Calculations on Ge1 O2 S2 Sr2 [C2/m] with MACE-MPA-0 (machine-learned potential) yield a cell volume of 262.5 Å³ and a number of atoms in the cell of 14.